Calculated properties

crystal	symmetry	functional	μ_0M_s [T]	electron spin polarisation at ε<sub>F</sub> [%]
Pt<sub>3</sub>AlO<sub>8</sub> (platinum aluminum oxide)	R-3m	r2SCAN+rVV10	0.085	-88